Calculations on Vac(Li) in Cs2LiScCl6 [#166] with r2SCAN+rVV10 with HSE06 band edges (remark: further charges may be stable) yield an emission width at 300 K (electron capture at charge 0) of 0.72 eV.
With r2SCAN+rVV10, we obtain for Eu11Zn6As12 [#12] a formation energy of -1.15 eV/atom.
With r2SCAN+rVV10, we obtain for amorphous 69.2HfO2·20.9TiO2·9.9Al2O3 (remark: a learned potential made the glass) a density of 7.64 g/cm³.
Calculations on DyTm5N6 [#12] with r2SCAN shifted to the HSE06 gap (remark: 4f levels left out) yield a theoretical onset above band gap of 0.53 eV, an onset of direct absorption at 10 per μm of 1.59 eV, a direct absorption at 589 nm of 19 per μm and an efficiency of an ideal solar cell 0.5 μm thick by direct absorption of 17.8 %.
With r2SCAN with HSE06 band edges, we obtain for N vacancy in Hf2ON2 [P1] (site 1a at 0.74 0.49 0.95) a transition level above valence band (+3/+2) of 1.48 eV, a transition level below conduction band (+3/+2) of 1.67 eV, a transition level above valence band (+2/+1) of 1.94 eV, a transition level below conduction band (+2/+1) of 1.22 eV and a transition level above valence band (+1/0) of 2.96 eV.
Calculations on the CuAl2(211)/Ba3SnO(100) interface with r2SCAN+rVV10 yield a work of separation of 1.46 J/m², a shortest distance across of 1.82 Å and a contact potential of 1.63 eV.
With hybrid DFT (HSE06), we obtain for Ga(SO4)F [#15] an electronic permittivity of 2.59, a refractive index of 1.61, a birefringence of 0.050, a reflectance below the gap of 0.054 and an electronic polarisability of 6.48 Å³ per formula unit.
Calculations on Co2FeGeO6 [R3] (at 600 K) with r2SCAN+U yield a frequency below which heat is carried (50%) of 86 cm-1 and a frequency below which heat is carried (90%) of 207 cm-1.
With DFT (r2SCAN), we obtain for Er2Mg [#139] a plasma frequency of 3.01 eV, a rms Fermi velocity of 3.71 ×10⁵ m/s, a resistivity times mean free path of 21.6 ×10⁻¹⁶ Ω m², a lowest plasma frequency of 2.81 eV, a highest plasma frequency of 3.11 eV and a resistivity times mean free path along best axis of 20.9 ×10⁻¹⁶ Ω m².
With DFT (r2SCAN), we obtain for K6SrO4 [#186] a distance to the next valence band of 0.00 eV.
With harmonic phonons in HSE06 (with PBEsol+U's Born charges), we obtain for V4O7 [#2] a root-mean-square displacement of O along one axis at 298 K by HSE06 of 0.069 Å and a mean frequency of O's phonons by HSE06 of 460 cm⁻¹.
With r2SCAN with spin–orbit coupling, we obtain for C16H18 [C2/c] a r2SCAN gap with the coupling of 4.33 eV.